DFT results

Crystal; Symmetry; Theory; Remark; Result
Fe1 Sc1 Zr2; No. 44; r²SCAN; -; "energy above hull 119 meV/atom; cohesive energy 4.99 eV/atom; states at Fermi level 0.68 per eV per atom; unenhanced Sommerfeld coefficient 6.44 mJ/(mol K²); density 5.93 g/cm³"
Ca2 Cu4 Ge1 Sb3; No. 115; r²SCAN; -; "energy above hull 40 meV/atom; cohesive energy 3.56 eV/atom; states at Fermi level 0.29 per eV per atom; unenhanced Sommerfeld coefficient 6.9 mJ/(mol K²); density 6.31 g/cm³; formation energy with spin-orbit coupling -0.434 eV/atom"
Pd1 Rh1 Se3; No. 148; r²SCAN; -; "energy above hull 81 meV/atom; cohesive energy 3.81 eV/atom; states at Fermi level 0.61 per eV per atom; unenhanced Sommerfeld coefficient 7.20 mJ/(mol K²); density 7.49 g/cm³"
ScRhCu2; P3; PET-MAD, harmonic, on a structure that the potential relaxed and DFT didn't; -; "ratio of the lowest phonon gap's upper edge to its lower (1 if there is no gap) by a learned potential 1; zero-point energy by a learned potential 31.4 meV per atom; vibrational entropy at 298 K by a learned potential 129.6 J/(mol K)"
amorphous Si₄₀.₂O₁₈.₅N₄₁.₃; -; r2SCAN+rVV10; a learned potential made the glass; "vibrational entropy at 300 K 1.29 k_B per atom; zero-point energy 110 meV/atom"
Ag2 Ru1 Sc8; No. 12; r²SCAN; -; "energy above hull 23 meV/atom; cohesive energy 4.28 eV/atom; states at Fermi level 0.36 per eV per atom; unenhanced Sommerfeld coefficient 9.3 mJ/(mol K²); density 4.76 g/cm³"
LaAsTe; Pnma; r2SCAN+rVV10; -; "isochoric heat capacity (50 K) 32.7 J/(mol K); isochoric heat capacity (100 K) 58.5 J/(mol K); isochoric heat capacity (200 K) 70.2 J/(mol K); isochoric heat capacity (298 K) 72.6 J/(mol K); isochoric heat capacity (600 K) 74.4 J/(mol K); isochoric heat capacity (1000 K) 74.7 J/(mol K)"
As3 Ga4 P1; No. 8; PBEsol; -; "mean linear thermal expansion coefficient at 300 K 5.213 10⁻⁶/K; mean Grüneisen parameter at 300 K 0.657; heat capacity at constant pressure at 300 K 183.92 J/(mol K); entropy at 298.15 K 253.12 J/(mol K)"